1. cubic ZrO2(111) with a 4H-CdBr2(0001) [4H polytype] overlayer: r2SCAN+rVV10 with HSE06 band edges valence offset (film less substrate) -0.0808 eV, conduction offset (film less substrate) -1.19 eV
2. scheelite ZrGeO4(001) with an orthorhombic CaSO4(010) overlayer: r2SCAN+rVV10 with HSE06 band edges valence offset (film less substrate) -0.167 eV, conduction offset (film less substrate) 2.23 eV
3. Fm-3m PbTe(100) on C2/m Sc2Si2O7(010): r2SCAN+rVV10 with HSE06 band edges valence offset (film less substrate) 3.40 eV, conduction offset (film less substrate) -2.61 eV
4. tetragonal PbTiO3(210) with a cubic ZnGa2O4(100) overlayer: r2SCAN+rVV10 with HSE06 band edges valence offset (film less substrate) -1.56 eV, conduction offset (film less substrate) 0.00 eV
5. tetragonal Cu2HgSiTe4(001) with a cubic InP(110) overlayer: r2SCAN+rVV10 with HSE06 band edges valence offset (film less substrate) -0.83 eV, conduction offset (film less substrate) -0.14 eV
6. rhombohedral NdAlO3(10-14) with a cubic BP(110) overlayer: r2SCAN+rVV10 with HSE06 band edges (remark: 4f levels left out) valence offset (film less substrate) 3.64 eV, conduction offset (film less substrate) -0.0857 eV
7. cubic AgBr(100) with a chalcopyrite CuAlTe2(110) overlayer: r2SCAN+rVV10 with HSE06 band edges valence offset (film less substrate) 1.40 eV, conduction offset (film less substrate) 1.56 eV
8. orthorhombic Na2PtO2(001) with a chalcopyrite MgGeP2(110) overlayer: r2SCAN+rVV10 with HSE06 band edges valence offset (film less substrate) -0.489 eV, conduction offset (film less substrate) -1.59 eV